r2SCAN+rVV10 with HSE06 band edges run on Ba2Se4Si (P2_1/m), Si self-interstitial finished: ε(+2/+4) − Ev = 0.10 eV, Ec − ε(+2/+4) = 3.15 eV, ε(0/+2) − Ev = 1.37 eV, Ec − ε(0/+2) = 1.88 eV, ε(-1/0) − Ev = 1.81 eV, Ec − ε(-1/0) = 1.44 eV
r²SCAN run on F5RaSc (Cmcm) finished: average QTAIM charge of Ra = 1.79 e, average QTAIM charge of Sc = 2.25 e, average QTAIM charge of F = -0.81 e